| Compound | Symmetry | Functional | Real part of the dielectric function at 633 nm | Imaginary permittivity ε″ at 633 nm |
|---|---|---|---|---|
| ScZnSn | P63/mmc | DFT (r2SCAN) | -0.70 | 20 |
| Ir2B | Fdd2 | DFT (r2SCAN) | -0.03 | 23 |
| SrZnSi | P6_3/mmc | DFT (r2SCAN) | 5.8 | 20 |
| UCoP2 | P4/nmm | DFT (r2SCAN) | 3.5 | 20 |
| Sc2MgZr | R3m | DFT (r2SCAN) | -9.7 | 15 |
| LaY3Ag4 | P4/mmm | DFT (r2SCAN) | -4.1 | 8.3 |
| Mg2TaIr3 | Cmmm | DFT (r2SCAN) | 4.8 | 20 |
| Y2PdGe6 | Amm2 | DFT (r2SCAN) | -3.1 | 22 |
| La3Ni4Al7 | C2/m | DFT (r2SCAN) | -6.1 | 19 |
| SmNi2As2 | I4/mmm | DFT (r2SCAN) | -1.1 | 16 |
| Pt6AuZn5 | Immm | DFT (r2SCAN) | -4.6 | 17 |
| CaCu9Cd2 | P4/mbm | DFT (r2SCAN) | -14 | 8.4 |
| PrNi2 | Fd-3m | DFT (r2SCAN) | 2.0 | 27 |
| Y8SbTe4Se3 | R-3m | r2SCAN+rVV10 | -1.6 | 6.0 |
| Fe2P-type dimanganese phosphide | P-62m | DFT (r2SCAN) | 0.37 | 21 |
| Ca3ZrPd4 | P4/mmm | DFT (r2SCAN) | -9.3 | 10 |
| Pd2AgAu9 | P4/mmm | DFT (r2SCAN) | -7.1 | 12 |
| In3Bi | P4/mmm | r2SCAN+rVV10 | -26 | 17 |
| YRh2Ir3 | P6/mmm | DFT (r2SCAN) | -11 | 22 |
| CaRh2PdB | P4/mmm | DFT (r2SCAN) | 2.0 | 26 |
| Ba2PdPaO6 | P4/mmm | DFT (r2SCAN) | 2.0 | 0.90 |
| SrScGa4 | P6/mmm | DFT (r2SCAN) | -0.78 | 19 |
| HfPd6In5 | Cmmm | DFT (r2SCAN) | -3.2 | 16 |
| Sc4Pd2In5 | P2/m | DFT (r2SCAN) | -4.7 | 17 |
| InGa6Sn2 | C2/m | DFT (r2SCAN) | -30 | 36 |
| Cu5Zn | Cmmm | DFT (r2SCAN) | -13 | 4.0 |
| RuGa6 | Cmcm | DFT (r2SCAN) | 4.9 | 43 |
| Zr5Mn4Ni | P4/mmm | DFT (r2SCAN) | -5.4 | 25 |
| Sr2Cu3Ga5 | Ibam | DFT (r2SCAN) | -13 | 17 |
| NbAs | Pnma | DFT (r2SCAN) | 7.2 | 20 |
| LuB4 | P4/mbm | DFT (r2SCAN) | 0.62 | 7.2 |
| ZrPSe | Immm | DFT (r2SCAN) | 15 | 6.1 |